First-principles data

* cubic Ba$_{2}$MgFeO$_{6}$ (space group No. 225): r2SCAN calculated density 5.93 g cm⁻³, energy above the convex hull of competing phases 51 meV atom⁻¹, atomisation energy per atom 5.05 eV atom⁻¹, density of states at the Fermi energy 0.45 per eV per atom
* trigonal Tl$_{2}$Cd$_{3}$Se$_{4}$ (space group No. 164): r2SCAN+rVV10 calculated density 6.79 g cm⁻³, energy above the convex hull of competing phases 57 meV atom⁻¹, atomisation energy per atom 2.74 eV atom⁻¹